Calculated properties

rhombohedral SrCaSSe (R3m, rhombohedral) | r2SCAN | volume of the conventional unit cell (hexagonal axes) 323.0 Å³ | number of atoms in the cell 12
monoclinic Hf₂TiC₂ (C2/m, monoclinic) | r2SCAN | volume of the conventional unit cell (Z = 4) 280.4 Å³
rhombohedral Mn₃TeI₄ (R3m, rhombohedral) | r2SCAN+U+rVV10 | volume of the conventional unit cell (hexagonal axes, Z = 3) 976.3 Å³ | volume per atom 40.68 Å³
Hf2ZrC3 (Immm) | r2SCAN | volume of the conventional unit cell 152.3 Å³ | number of formula units Z 2 | volume per atom 12.69 Å³